We ran DFT-r2SCAN on MnPd4Sn (space group C2/m) and found that its ΔE_hull is 50 meV/atom, its atomisation energy per atom is 4.28 eV/atom, its total DOS at the Fermi energy is 0.34 per eV per atom, its band-structure Sommerfeld coefficient γ_band is 4.80 mJ/(mol K²), its mass density is 10.54 g cm⁻³ and its SOC-corrected formation energy is -0.460 eV/atom.